1. CaSc4S6 (Cmcm): r²SCAN colour CIELAB (L*) 43, colour CIELAB (a*) 0.00, colour CIELAB (b*) -18, colour CIELAB (C*) 18
2. VMnRuGe (F-43m): r²SCAN colour CIELAB (L*) 85, colour CIELAB (a*) -6, colour CIELAB (b*) 6, colour CIELAB (C*) 9
3. Mg2Ni3P (R-3m): r²SCAN colour CIELAB (L*) 80, colour CIELAB (a*) 1, colour CIELAB (b*) 9, colour CIELAB (C*) 9
4. Fe2IrGa (F-43m): r²SCAN colour CIELAB (L*) 81, colour CIELAB (a*) -3, colour CIELAB (b*) 16, colour CIELAB (C*) 16
5. Co3Ni (Cmmm): r²SCAN colour CIELAB (L*) 82, colour CIELAB (a*) 4, colour CIELAB (b*) 1, colour CIELAB (C*) 4
6. Hf3NiRhPdAl3 (P-6): r²SCAN colour CIELAB (L*) 79, colour CIELAB (a*) -2, colour CIELAB (b*) 1, colour CIELAB (C*) 2
7. Zr4In3Al (P4/mmm): r²SCAN colour CIELAB (L*) 74, colour CIELAB (a*) 2, colour CIELAB (b*) 1, colour CIELAB (C*) 2
8. Sr2AuIn8 (P4/mmm): r²SCAN colour CIELAB (L*) 90, colour CIELAB (a*) 0.00, colour CIELAB (b*) 2, colour CIELAB (C*) 2